Calculated properties

Compound  Symmetry  Functional  ρλ along the worst axis [×10⁻¹⁶ Ω m²]
Au3Sr2P  No. 69  DFT-r2SCAN  107